Computed values

r²SCAN run on SrGaH₅ (Pnma, orthorhombic) finished: bulk modulus K = 27 GPa
PET-MAD-S 1.6 (machine-learned potential) run on Pb₈SSe₃Te₄ (R-3m, rhombohedral) finished: bulk modulus K = 44 GPa
r²SCAN run on Y₂₄Al₇ReO₄₈ (P1, triclinic) finished: bulk modulus K = 147 GPa
r²SCAN run on Ta5WMn4 (P4/mmm) finished: bulk modulus K = 253 GPa
r²SCAN+D4 run on CuHg₂BS₄ (I-4, tetragonal) finished: bulk modulus K = 84 GPa
GGA-PBEsol run on InWO4 (P-1) finished: bulk modulus K = 175 GPa
GGA-PBEsol run on Ta₄CN (C2/m, monoclinic) finished: bulk modulus K = 281 GPa
r²SCAN run on PtCuGa (P3m1, trigonal) finished: bulk modulus K = 137 GPa